Calculated properties

## As3Ga4P (P-43m)
r²SCAN shifted to the HSE06 gap results
direct absorption coefficient at 589 nm: 2.8 per μm
photovoltaic efficiency limit of a 0.5 μm film from direct optical transitions: 26.6 %

## AgBr6Cs2Sb double perovskite
r²SCAN+rVV10 shifted to the HSE06 gap results
direct absorption coefficient at 589 nm: 0.00 per μm
photovoltaic efficiency limit of a 0.5 μm film from direct optical transitions: 4.5 %

## Cs2BiCuBr6 (Fm-3m)
r²SCAN shifted to the HSE06 gap+SOC results
direct absorption coefficient at 589 nm: 0.00 per μm
photovoltaic efficiency limit of a 0.5 μm film from direct optical transitions: 11.1 %

## half-Heusler IrSbZr
r²SCAN shifted to the HSE06 gap results
direct absorption coefficient at 589 nm: 0.00 per μm
photovoltaic efficiency limit of a 0.5 μm film from direct optical transitions: 10.7 %